DFT results

Within PBE+U, LiMnVO4 (space group Cmcm) is found to have a unit cell volume (Z = 4) of 331.2 Å³.

Within BEEF-vdW, HfSiSe4 (space group #141) is found to have a unit cell volume of 604.4 Å³ and a number of atoms in the cell of 24.

RhZrLu2 (space group #123) was studied in PET-OMat-S (machine-learned potential), where its unit cell volume equals 90.01 Å³ and its number of atoms in the cell equals 4.

CdAgCuGeS3Se (space group #1) was studied in DFT (LDA), where its unit cell volume (8 atoms) equals 166.7 Å³ and its volume per atom equals 20.84 Å³.

Within PET-OMAD-S (machine-learned potential), boron nitride (BN) (space group #216) is found to have a unit cell volume (8 atoms) of 46.85 Å³.

ordered In0.5Ga0.5S0.25Se0.75 (space group #6) was studied in r²SCAN+D3(BJ), where its unit cell volume equals 209.3 Å³, its number of atoms in the cell equals 8 and its volume per atom equals 26.16 Å³.

Within DFT-r2SCAN, CuPt9Nb2 (space group #123) is found to have a unit cell volume (Z = 1) of 183.2 Å³ and a volume per atom of 15.27 Å³.

PdTiSi (space group #189) was studied in DFT-PBEsol, where its unit cell volume equals 130.5 Å³ and its number of formula units Z equals 3.

Al2Mn2La (space group #139) was studied in DFT-r2SCAN, where its unit cell volume (10 atoms) equals 211.3 Å³.

Within MACE-MPA-0 (machine-learned potential), In3AgAu (space group #5) is found to have a unit cell volume (Z = 4) of 473.1 Å³ and a volume per atom of 23.65 Å³.

Within r²SCAN+rVV10, Sn3F8 (space group P21/c) is found to have a unit cell volume of 329.9 Å³, a number of atoms in the cell of 22 and a volume per atom of 14.99 Å³.

Sr2SeS2 (space group C2/m) was studied in r²SCAN+D4, where its unit cell volume equals 270.3 Å³, its number of atoms in the cell equals 10 and its volume per atom equals 27.03 Å³.

Within DFT-PBEsol, TiTaNiSi3 (space group Amm2) is found to have a unit cell volume of 165.4 Å³ and a number of formula units Z of 2.

Within SOGGA, stannite copper cadmium tin selenide is found to have a unit cell volume of 380.4 Å³, a number of atoms in the cell of 16 and a volume per atom of 23.78 Å³.

Within DFT-r2SCAN, Zn9Pd6Ca2 (space group #191) is found to have a unit cell volume (17 atoms) of 306.5 Å³.

Cu2PtMn (space group #123) was studied in DFT-r2SCAN, where its unit cell volume (Z = 1) equals 53.08 Å³.

Within DFT-PBEsol, BSiAsN4 (space group #146) is found to have a unit cell volume (hexagonal axes, Z = 3) of 275.0 Å³.

PbGeS2 (space group #14) was studied in r²SCAN+rVV10, where its unit cell volume (16 atoms) equals 380.3 Å³ and its volume per atom equals 23.77 Å³.

Ga2Li (space group #225) was studied in RPBE, where its unit cell volume (12 atoms) equals 225.2 Å³ and its volume per atom equals 18.77 Å³.

cesium thallium trichloride (CsTlCl3) (space group #221) was studied in DFT-r2SCAN, where its unit cell volume equals 167.3 Å³ and its number of formula units Z equals 1.

ScAsF8 (space group #2) was studied in r²SCAN+rVV10, where its unit cell volume (40 atoms) equals 530.4 Å³.

Ni2Co2RuSi10 (space group #160) was studied in DFT-PBEsol, where its unit cell volume (hexagonal axes) equals 589.5 Å³ and its number of formula units Z equals 3.

Within PET-OMat-S (machine-learned potential), Tl3WO3F3 (space group R3) (remark: doubtful: it relaxed to a cell whose proportions differ from the given one's by over 8%) is found to have a unit cell volume (hexagonal axes, 30 atoms) of 600.2 Å³.

Ca2Sr2Ba3 (space group #12) was studied in DFT-r2SCAN, where its unit cell volume (Z = 2) equals 799.3 Å³.

PbSnCu5 (space group #123) was studied in PET-OMat-S (machine-learned potential), where its unit cell volume equals 116.0 Å³ and its number of atoms in the cell equals 7.

Zn2CaO3 (space group #71) was studied in DFT-HSE06, where its unit cell volume equals 139.8 Å³ and its number of atoms in the cell equals 12.

Within MACE-MPA-0 (machine-learned potential), Ge3SiO8 (space group #148) is found to have a unit cell volume (hexagonal axes) of 311.2 Å³ and a number of formula units Z of 3.

Within DFT-r2SCAN, AuPd5Eu2H (space group #38) is found to have a unit cell volume (18 atoms) of 302.9 Å³.

scheelite lutetium niobate was studied in DFT-r2SCAN, where its unit cell volume (24 atoms) equals 286.4 Å³.

MnNa3NH2 (space group #129) was studied in r²SCAN+rVV10, where its unit cell volume equals 193.2 Å³ and its number of formula units Z equals 2.

Ni2RhGa3 (space group P4/mmm) was studied in DFT-r2SCAN, where its unit cell volume (6 atoms) equals 74.82 Å³ and its volume per atom equals 12.47 Å³.

Within DFT-r2SCAN, W3ZrRb2O12 (space group #166) is found to have a unit cell volume (hexagonal axes, 54 atoms) of 846.7 Å³ and a volume per atom of 15.68 Å³.